Q: What does r2SCAN+U give for Na10Mn2O9 [P-1, #2]?
A: The Mn 3d electron count per atom (filled states) is 4.9, the occupied Mn 3d band center relative to the valence band maximum is -4.34 eV, the O 2p electron count per atom (filled states) is 5.2 and the occupied O 2p band center relative to the valence band maximum is -2.89 eV.